Computed values

| Formula | Space group | System | Functional | Average volume per atom [Å³/atom] |
|---|---|---|---|---|
| K2AgIrCl6 (potassium silver iridium chloride) | P-3m1, #164 | -0.5% strain applied along the [1-100] axis | HSE06 | 28.9 |